Calculations on double perovskite Rb2NaInF6 with DFT-PBEsol yield a unit cell volume of 654.2 Å³ and a number of formula units Z of 4.
With DFT (LDA), we obtain for rhombohedral K3Cu3Sb2 [R-3m] a unit cell volume (hexagonal axes) of 608.2 Å³ and a number of atoms in the cell of 24.
With SevenNet-l3i5 (machine-learned potential), we obtain for tetragonal Fe6CoPt2Ni [P4mm] a unit cell volume (Z = 1) of 126.3 Å³.
With SevenNet-l3i5 (machine-learned potential), we obtain for HfZrO4 [Pc] a unit cell volume of 138.6 Å³, a number of atoms in the cell of 12 and a volume per atom of 11.55 Å³.
With mBEEF, we obtain for tetragonal SrCaGaSbO6 [I-4] a unit cell volume of 241.0 Å³, a number of atoms in the cell of 20 and a volume per atom of 12.05 Å³.
Calculations on monoclinic SnWS4 [P2/m] with rev-vdW-DF2 yield a unit cell volume (6 atoms) of 126.3 Å³.
With DFT-PBEsol, we obtain for rhombohedral LaLuAl2O6 [R32] a unit cell volume (hexagonal axes, Z = 3) of 311.6 Å³.
Calculations on rhombohedral Ga3Se3S [R-3m] with DFT-HSE06 yield a unit cell volume (hexagonal axes) of 909.4 Å³ and a number of atoms in the cell of 42.
With MACE-MPA-0 (machine-learned potential), we obtain for hexagonal Cs2S [P6_3/mmc] a unit cell volume (Z = 2) of 237.6 Å³ and a volume per atom of 39.60 Å³.
Calculations on Zr2O(AsO4)2 [Cmce] with DFT-r2SCAN yield a unit cell volume of 749.3 Å³, a number of atoms in the cell of 52 and a volume per atom of 14.41 Å³.
With DFT-PBEsol, we obtain for rocksalt LaS [Fm-3m] a unit cell volume (8 atoms) of 196.0 Å³.
Calculations on trigonal In2GaAl3As6 [P3m1] with DFT-r2SCAN yield a unit cell volume of 295.8 Å³ and a number of formula units Z of 1.